{"formula": "Y₆Bi₃SbTe₂", "sg": "C2/m", "xc": "r²SCAN+rVV10", "energy above the convex hull [meV/atom]": 6, "crystal binding energy relative to isolated atoms [eV per atom]": 4.81, "total DOS at the Fermi energy [per eV per atom]": 0.31, "band value of the electronic specific heat coefficient [mJ/(mol K²)]": 8.6, "mass per unit volume [g/cm3]": 7.05, "spin-orbit-corrected formation energy per atom [eV per atom]": -1.336}
{"formula": "Fe₂Pd₃Pt₂", "sg": "Cmmm", "xc": "DFT (r2SCAN)", "energy above the convex hull [meV/atom]": 55, "crystal binding energy relative to isolated atoms [eV per atom]": 4.89, "total DOS at the Fermi energy [per eV per atom]": 0.63, "band value of the electronic specific heat coefficient [mJ/(mol K²)]": 10.50, "mass per unit volume [g/cm3]": 13.37, "spin-orbit-corrected formation energy per atom [eV per atom]": -0.164}
{"formula": "Cr₂Sb₃", "sg": "C2/m", "xc": "DFT (r2SCAN)", "energy above the convex hull [meV/atom]": 115, "crystal binding energy relative to isolated atoms [eV per atom]": 2.93, "total DOS at the Fermi energy [per eV per atom]": 0.35, "band value of the electronic specific heat coefficient [mJ/(mol K²)]": 4.10, "mass per unit volume [g/cm3]": 6.72, "spin-orbit-corrected formation energy per atom [eV per atom]": -0.003}
{"formula": "Cu₂Au₅Zn", "sg": "I4/mmm", "xc": "DFT (r2SCAN)", "energy above the convex hull [meV/atom]": 37, "crystal binding energy relative to isolated atoms [eV per atom]": 3.36, "total DOS at the Fermi energy [per eV per atom]": 0.29, "band value of the electronic specific heat coefficient [mJ/(mol K²)]": 5.44, "mass per unit volume [g/cm3]": 15.56, "spin-orbit-corrected formation energy per atom [eV per atom]": -0.076}